Simulation summary

tetragonal Ru3Y5 in I4/mcm, Ru-99 Moessbauer spectrometry | DFT (r2SCAN) | mean IS (vs. metallic Ru): 0.16 mm/s